First-principles data

Formula  Space group  Case  experiment  Theory  Remark  Result
monoclinic Sr2(SO3)(SO4)  Cm, #8  -  -  r2SCAN  -  isochoric specific heat at 298 K 0.544 J/(g K)
tetragonal HgZnS2  P-4m2, #115  -  -  HSE06  -  calculated widest gap near the Fermi level 1.542 eV; calculated gap between filled and empty levels 1.542 eV
rhombohedral K6Na2MnW6O24·12H2O  R-3m, #166  -  -  r2SCAN+U  -  energy above hull 0.0 meV/atom; density 3.77 g/cm³
TaNbMo2S8  Pmm2  neutral S interstitial, 24-atom cell  -  rVV10  -  density of states within about 0.4 eV of the Fermi level 0.227 states/eV per atom
cubic IrMn7  Fm-3m, #225  -  -  optB88-vdW  -  volume 11.3 Å³ per atom
orthorhombic La2CuInSe5  Pnma, #62  -  -  r2SCAN  -  energy above hull 0.0 meV/atom; cohesive energy 4.53 eV/atom; density 6.40 g/cm³
tetragonal GaAlP2  P-4m2, #115  phosphorus-on-gallium antisite  -  r2SCAN with HSE06 band edges  -  transition level above valence band (+2/+1) 1.04 eV; transition level below conduction band (+2/+1) 1.25 eV; transition level above valence band (+1/0) 1.40 eV; transition level below conduction band (+1/0) 0.89 eV; transition level above valence band (0/-1) 2.11 eV; transition level below conduction band (0/-1) 0.17 eV
trigonal ScTiSbO6  P-31c, #163  substitutional nitrogen impurity at the oxygen site  -  r2SCAN with HSE06 band edges  further charges may be stable  unpaired electrons (charge +2) 1; unpaired electrons (charge 0) 1; unpaired electrons (charge -1) 0.00
monoclinic YZn2MoO6  Pc, #7  -  -  r2SCAN  -  net moment 0.00 μB per atom
orthorhombic Sc3Sb2S  Immm, #71  -  -  r2SCAN  -  lowest optical phonon at the zone centre (negative if imaginary) 72.73 cm⁻¹
Ca2Ag5Zn  Cmcm  -  -  r2SCAN  -  energy of formation -0.18 eV per atom
cubic magnesium telluride  Fm-3m, #225  -  -  r2SCAN  -  shear modulus 34 GPa; Young's modulus 83 GPa
amorphous Mg2Nb2O7 on GaAs  -  -  -  r2SCAN with hybrid band edges  a learned potential made the glass; this method failed its lab check  electron barrier 1.038 eV; hole barrier 3.412 eV
rhombohedral Ti5Au2C3  R-3m, #166  -  -  r2SCAN  -  calculated band gap 0.00 eV
cubic rubidium hexaiodotellurate  Fm-3m, #225  -  -  r2SCAN0  -  lattice constant a 11.712 Å
Mn2FePd9  P-3m1  on the lattice of Mn2FeNi9  -  r2SCAN  -  density of states within about 0.4 eV of the Fermi level 0.580 states/eV per atom; spin polarisation near the Fermi level 2.57 %; largest spin moment on one atom 3.755 μB
tetragonal Mg5Pd4Ag  P4/mmm, #123  -  -  r2SCAN  -  plasma frequency 6.69 eV; rms Fermi velocity 8.91 ×10⁵ m/s; resistivity times mean free path 10.4 ×10⁻¹⁶ Ω m²; lowest plasma frequency 6.35 eV; highest plasma frequency 6.86 eV; resistivity times mean free path along best axis 9.43 ×10⁻¹⁶ Ω m²
orthorhombic Al2GaP2As  Imm2, #44  -  -  r2SCAN  -  density 3.404 g/cm³; mean distance to the nearest neighbour 2.387 Å; lattice constant a 3.915 Å; lattice constant b 3.915 Å; lattice constant c 16.59 Å; mean distance from the Al site to its 4 nearest neighbours 2.391 Å
rhombohedral chromium(III) sulfate  R-3, #148  -  formation enthalpy = -2931 kJ/mol, or -1.7871 eV/atom (298 K)  r2SCAN+U  -  energy of formation -1.79 eV per atom
trigonal Zr8Ge2C3N3  P-3m1, #164  -  -  r2SCAN  -  energy of formation -1.29 eV per atom
tetragonal Al2GeTe  I-42d, #122  -  -  r2SCAN + spin-orbit coupling  -  valence split off energy 0.45 eV; valence spin splitting 0.00 meV; conduction spin splitting 0.00 meV
tetragonal Sr2TiTaO6  P4/mmm, #123  -  -  r2SCAN+U  -  quadrupole coupling size (Ti) 2.12 MHz; highest NQR line (Ti) 0.454 MHz; field gradient Vzz (Ta) -8.12 ×10²¹ V/m²; field gradient's asymmetry (Ta) 0.00; quadrupole coupling size (Ta) 622 MHz; highest NQR line (Ta) 133 MHz
Ta5W5Mo2  C2/m  neutral Ta vacancy (next to 2 Mo, 6 Ta and 6 W), 36-atom cell  -  r2SCAN  doubtful: the result may have an error that comes from the set-up or the analysis  mean outward shift of the defect site's first shell of neighbours -0.035 Å
orthorhombic Ba3Sr2Sn4O13  Cmcm, #63  -  -  HSE06  -  calculated least direct gap 3.09 eV; calculated band gap with spin-orbit coupling 3.05 eV
Pd6Au5Te  Immm  -  -  r2SCAN  -  mean Bader charge (Pd) 0.03 e; mean Bader charge (Au) -0.13 e; mean Bader charge (Te) 0.50 e
orthorhombic NbIrAgPt  Pmmm, #47  -  -  HSE06  -  lowest optical phonon at the zone centre (negative if imaginary) 102.6 cm⁻¹
orthorhombic ZrRhIn  Amm2, #38  -  -  LAK  -  density of states within about 0.4 eV of the Fermi level 0.671 states/eV per atom
tetragonal LaZrSb  I4/mmm, #139  -  -  r2SCAN+rVV10  -  states at the Fermi level 0.76 per eV per atom
sillenite bismuth silicon oxide  -  vacant silicon site, at the defect's most favorable μ limit  -  r2SCAN with HSE06 band edges  further charges may be stable  formation energy with Fermi level in mid gap 1.58 eV
tetragonal SiGe  P-4m2, #115  (100) biaxial strain, ε = +1.5%  -  PBEsol  -  median energy of the optical transitions 3.387 eV; energy relative to the unstrained cell 5.412 meV/atom; mean in-plane stress, positive in tension 2.660 GPa
trigonal Co2Ga3 (10-10)  P-3m1, #164  top layer a half layer of Ga, then CoGa  -  r2SCAN  -  outer atoms move out from slab middle (Ga) -0.03 Å
tetragonal Ag2AuAsS4  I-4, #82  free carriers (electrons)  -  HSE06 + spin-orbit coupling  -  Seebeck coefficient at 300 K (doping 1e+18 per cm³) -245 μV/K; Seebeck coefficient at 300 K (doping 1e+19 per cm³) -90 μV/K; Seebeck coefficient at 300 K (doping 1e+20 per cm³) -28 μV/K